DFT results

Q: What does HSE06 give for orthorhombic Ir2PdLi3 (Cmmm, #65) (in the Ir2PdZn3 lattice)?
A: The minimum optical phonon frequency ω_min at the Γ point (imaginary modes negative) is 26.43 cm⁻¹.

Task: estimate the rVV10 result for rhombohedral Ti3S3Se2Te (R3, #146) (uniaxially strained by +2.4% along [0001]).
Answer: minimum optical phonon frequency ω_min at the Γ point (imaginary modes negative) 93.03 cm⁻¹